monoclinic SrZrGeO5 (space group C2/c, no. 15) | DFT-r2SCAN | shear modulus 46.8 GPa | Young's modulus 122 GPa | Poisson ratio 0.31 | density 4.87 g/cm³ | hydrostatic bulk modulus 102 GPa | universal anisotropy index 3.5
tetragonal Pd9GaSn2 (space group P4/mmm, no. 123) | DFT-r2SCAN | shear modulus 48.3 GPa | Young's modulus 132 GPa | Poisson ratio 0.37 | density 11.2 g/cm³ | hydrostatic bulk modulus 169 GPa | universal anisotropy index 1.2
orthorhombic ZrNi5Si2 (space group Immm, no. 71) | DFT-r2SCAN | shear modulus 78.2 GPa | Young's modulus 207 GPa | Poisson ratio 0.32 | density 7.35 g/cm³ | hydrostatic bulk modulus 195 GPa | universal anisotropy index 0.65
tetragonal PdCu2Zn (space group P4/mmm, no. 123) | DFT-r2SCAN | shear modulus 65.4 GPa | Young's modulus 173 GPa | Poisson ratio 0.32 | density 9.72 g/cm³ | hydrostatic bulk modulus 160 GPa | universal anisotropy index 0.92